Simulation summary

At the phonons alone in r2SCAN, at 300 K level, ScZrGe₄ (Pmmn) (spin-orbit: if heavy) shows a r2SCAN electron-phonon resistivity at 300 K, SOC-corrected where applicable of 24.83 uOhm cm and an electronic mean free path ℓ at T = 300 K from r²SCAN, with any spin–orbit coupling correction included of 8.4 nm.
According to phonons alone in r2SCAN, at 300 K, Ti₂GaN (P6₃/mmc) (spin-orbit: if heavy) has a r2SCAN electron-phonon resistivity at 300 K, SOC-corrected where applicable of 21.91 uOhm cm and an electronic mean free path ℓ at T = 300 K from r²SCAN, with any spin–orbit coupling correction included of 7.7 nm.